With PBEsol+DMFT, we obtain for the point defect Fe_{Ru} (site 2 of 2) in Ru2Si (space group Pnma, no. 62) (substitution level 1/16) a largest lasting moment of a d shell in the paramagnet of 0.914 μB and a largest instantaneous moment of a d shell of 1.966 μB.